{"compound": "PoSe₂", "space_group": "C2/m, no. 12", "method": "AMSET without the carriers' screening of phonons (r2SCAN's bands fitted to HSE06's, with spin-orbit coupling)", "Seebeck coefficient with 10¹⁹ holes per cm³ at 600 K by AMSET [μV/K]": 418, "rate at which polar phonons scatter holes in the pure crystal at 600 K [per ps]": 99.8, "share of polar phonons in the pure crystal's scattering of holes at 600 K [%]": 74}